DFT results

OII-hafnia | PET-OMat-S (machine-learned potential) | cell volume V: 120.1 Å³ | number of formula units Z: 4
Pb3La (Pm-3m, No. 221) | DFT-PBEsol | cell volume V: 116.3 Å³ | number of formula units Z: 1
Si2AsNO (P2_1, No. 4) | DFT-PBEsol | cell volume V (10 atoms): 154.8 Å³ | volume per atom: 15.48 Å³
Y2CrB2 (P42/mnm) | DFT-PBE | cell volume V: 339.8 Å³ | number of formula units Z: 4
sodium zinc orthosilicate (Pc, No. 7) | DFT-r2SCAN | cell volume V: 199.4 Å³ | number of atoms in the cell: 16
Pm8Al3N6 (P21/m) | DFT-r2SCAN | cell volume V (Z = 2): 633.4 Å³
NbZrHf2N4 (P3m1, No. 156) | DFT-r2SCAN | cell volume V (8 atoms): 91.70 Å³ | volume per atom: 11.46 Å³
Mn2MgF6 (R-3, No. 148) | r²SCAN+rVV10 | cell volume V (hexagonal axes, Z = 3): 384.8 Å³
Co8Mn (I4/mmm, No. 139) | DFT-r2SCAN | cell volume V (Z = 2): 200.6 Å³
rubidium ozonide (P2_1/c, No. 14) | DFT-r2SCAN | cell volume V: 283.0 Å³ | number of atoms in the cell: 16 | volume per atom: 17.69 Å³
AlGaAs2 (P-4m2, No. 115) | DFT-PBEsol | cell volume V (8 atoms): 182.5 Å³
AlLa2Si (Amm2, No. 38) | DFT-PBEsol | cell volume V: 210.7 Å³ | number of formula units Z: 2
GaAg2BC2 (P-6m2, No. 187) | DFT-PBEsol | cell volume V: 73.64 Å³ | number of atoms in the cell: 6
Ba(OH)F·H2O (Pm) | r²SCAN+rVV10 | cell volume V: 69.72 Å³ | number of formula units Z: 1
CdCaRb2Cl6 (P4/mmm, No. 123) | SevenNet-l3i5+D3(BJ) (machine-learned potential) | cell volume V (Z = 1): 295.7 Å³ | volume per atom: 29.57 Å³
Al3PAs2 (I4/mmm, No. 139) | DFT-r2SCAN | cell volume V: 209.5 Å³ | number of atoms in the cell: 12